[HSE06] Bi3O2SeSCl (I4mm): bulk modulus in HSE06 = 48 GPa, shear modulus in HSE06 = 20 GPa, Young's modulus in HSE06 = 54 GPa
[r2SCAN+rVV10] MnPdTe2 (R3m): plasma frequency = 3.47 eV, rms Fermi velocity = 5.40 ×10⁵ m/s, resistivity times mean free path = 22.8 ×10⁻¹⁶ Ω m², lowest plasma frequency = 2.37 eV, highest plasma frequency = 3.90 eV, resistivity times mean free path along best axis = 18.0 ×10⁻¹⁶ Ω m²
[r2SCAN] Y₂RuIr₃Ga₄ (#115): states at Fermi level with spin-orbit coupling = 0.46 per eV per atom
[HSE06] Rb₃NbSe₃Te (#9): theoretical band gap = 2.5 eV
[r2SCAN] Si–N–O glass (40 at.% Si, 40 at.% N and 20 at.% O), point defect Caᵢ, site-averaged (remark: the same calculation in HSE06 failed its lab check in oxides; a learned potential made the glass): transition level above valence band (+2/+1) = 1.94 eV, transition level above valence band (+1/0) = 2.21 eV, transition level above valence band (+2/0) = 2.07 eV
[r2SCAN+rVV10 with HSE06 band edges] Pmc2₁ ScAlN₂(100) [wurtzite (11-20)]/P6₃/mmc MoSe₂(0001) heterojunction: valence offset (film less substrate) = 0.66 eV, conduction offset (film less substrate) = 3.47 eV
[r2SCAN+rVV10] ZrLuOxNy glass (Zr:Lu = 67:33, O:N = 50:50) (remark: a learned potential made the glass): density = 6.73 g/cm³
[r2SCAN] YRu₂SiP (#107): interband ε2 (3 eV) = 10, interband ε2 (5 eV) = 9.1
[r2SCAN] Ti₄AgIn₃ (#69), point defect Cd_{In} (next to 4 Ag and 8 Ti), 1 in every 12 substituted: density of states within about 0.4 eV of the Fermi level = 0.964 states/eV per atom
[r2SCAN] Sc₃HfCu₂ (#123): nearest neighbours (Sc–Cu) = 2.79 Å, nearest neighbours (Sc–Hf) = 3.20 Å
[r2SCAN+rVV10 with HSE06 band edges] Al4Sb3As (P-43m), As on Al's site, in the growth that favours it most: formation energy with Fermi level in mid gap = 2.07 eV
[r2SCAN] Na₂GdYO₄ (#119): electron mass (in the ab plane) = 0.51 m_e, electron mass (along c) = 0.39 m_e